PBEsol gives NaBrF6 (R-3m) (remark: doubtful) a volume of the unit cell (hexagonal axes) of 372.5 Å³ and a number of formula units Z of 3.

HSEsol+SOC predicts that Ti3W (Pm-3n) has a cell volume V of 128.7 Å³ and a number of atoms in the cell of 8.

PET-OMAD-S (machine-learned potential) predicts that Cu4RuY5 (P4/mmm) has a cell volume V of 198.8 Å³ and a number of formula units Z of 1.

r2SCAN gives AlCuMg (Imma) a conventional cell volume (12 atoms) of 186.1 Å³ and a volume per atom of 15.51 Å³.

LDA predicts that GaPtV6 (Pm-3) has a volume of the conventional unit cell of 103.9 Å³ and a number of formula units Z of 1.

r²SCAN+rVV10 predicts that AsHfNbO10W (P2) has a conventional cell volume (14 atoms) of 184.4 Å³.

r2SCAN predicts that Ba2Fe2LiN3 (C2/c) has a volume of the conventional unit cell (32 atoms) of 549.1 Å³ and a volume per atom of 17.16 Å³.

MS2 gives BaO6PbSn2 (P4/mmm) a unit-cell volume of 137.4 Å³ and a number of formula units Z of 1.

PBE gives FePd3Sn2 (Pnma) a volume of the conventional unit cell (Z = 4) of 411.6 Å³ and a volume per atom of 17.15 Å³.

r2SCAN gives AlBeMgN4Nb (Pc) a volume of the conventional unit cell (Z = 2) of 175.7 Å³.

LDA gives In2AlSb3 (I4/mmm) a unit cell volume (12 atoms) of 306.9 Å³.

rVV10 gives AuPSe2 (P1) a volume of the unit cell of 98.59 Å³ and a number of formula units Z of 1.

PBE+D3(BJ) gives BiS6Sb3 (R3m) a volume of the conventional unit cell (hexagonal axes, 30 atoms) of 720.9 Å³ and a volume per atom of 24.03 Å³.

MACE-MPA-0 (machine-learned potential) gives Pt5TlAs (P4/mmm) a unit cell volume of 119.5 Å³, a number of atoms in the cell of 7 and a volume per atom of 17.07 Å³.

r²SCAN+rVV10 gives MoMnSb2 (P21/m) a volume of the unit cell (Z = 2) of 160.3 Å³.

SevenNet-l3i5 (machine-learned potential) predicts that HfV2C3 (P-3m1) has a conventional cell volume (Z = 1) of 60.74 Å³.

rSCAN predicts that Nb2AsP (Imm2) has a conventional cell volume of 133.4 Å³ and a number of formula units Z of 2.

r2SCAN predicts that As4Hf2Ni2Pd2Zr (Pm) has a unit cell volume (11 atoms) of 187.1 Å³ and a volume per atom of 17.01 Å³.

r2SCAN predicts that MnP-type rhodium monosilicide has a cell volume V of 109.3 Å³ and a number of formula units Z of 4.

r2SCAN gives Ca4N2Sn3Sr3 (Cmmm) a unit cell volume of 632.4 Å³ and a number of formula units Z of 2.

MACE-MPA-0 (machine-learned potential) gives CoFeNi2 (Pmm2) a unit cell volume (Z = 1) of 44.82 Å³.

WC gives Ge2PbPt3Ti3 (I-4m2) a unit cell volume (18 atoms) of 330.7 Å³.

MACE-MPA-0 (machine-learned potential) gives LaFePtSi2 (I-4m2) a unit cell volume (Z = 2) of 173.7 Å³ and a volume per atom of 17.37 Å³.

r2SCAN gives INaSiSr2 (P4mm) a volume of the unit cell (5 atoms) of 217.3 Å³.

LDA gives WC-type molybdenum mononitride (P-6m2) a volume of the conventional unit cell (2 atoms) of 19.46 Å³.

optB88-vdW gives B6ScV2 (P6/mmm) a unit-cell volume of 76.46 Å³, a number of atoms in the cell of 9 and a volume per atom of 8.496 Å³.

PBEsol gives CuGa2PSe2 (I-4m2) a unit cell volume (12 atoms) of 252.4 Å³.

r²SCAN+U predicts that manganese(II) orthogermanate (Cmcm) has a unit-cell volume of 337.4 Å³ and a number of formula units Z of 4.

r²SCAN+rVV10 gives Nb2S2Se (Cmcm) a cell volume of 774.8 Å³ and a number of formula units Z of 8.

MACE-MPA-0 (machine-learned potential) predicts that Fe6GeIn (P4/mmm) has a unit cell volume of 104.6 Å³, a number of formula units Z of 1 and a volume per atom of 13.07 Å³.

r2SCAN gives rock-salt indium(II) selenide a unit cell volume (8 atoms) of 201.6 Å³ and a volume per atom of 25.21 Å³.

r2SCAN predicts that Bi2AlReO8 (Pm) has a volume of the unit cell (12 atoms) of 180.6 Å³ and a volume per atom of 15.05 Å³.